DFT results

Li8CeC in P4/nmm, U: 5, valence: 3 by r2SCAN+U, with Ce³⁺ and U = 5 eV => position of the highest filled 4f level by r2SCAN+U -1.3 eV, position of the lowest empty 4f level by r2SCAN+U 3.5 eV